Calculations on tellurium hopping between interstitial positions in cadmium zinc telluride (Cd7ZnTe8) (F-43m, no. 216) (path: the easiest that leads in all three directions) with r2SCAN+rVV10 on a learned potential's paths yield a migration energy for three-dimensional diffusion of 0.34 eV. With r2SCAN on a learned potential's paths, we obtain for magnesium hopping between interstitial positions in magnesium gallium tin nitride (MgGa2SnN4) (I-42m, no. 121) (ion charge: 2, path: the easiest that leads in all three directions) a migration energy for three-dimensional diffusion of 2.19 eV. With r2SCAN on a learned potential's paths, we obtain for calcium hopping between interstitial positions in CaAl2O(BO3)2 (R-3c, no. 167) (ion charge: 2, path: the easiest that leads in all three directions) a migration energy for three-dimensional diffusion of 1.97 eV. With r2SCAN on a learned potential's paths, we obtain for zinc vacancy migration in wolframite-type ZnWO4 (ion charge: 2, path: the easiest that leads in all three directions) a migration energy for three-dimensional diffusion of 2.02 eV.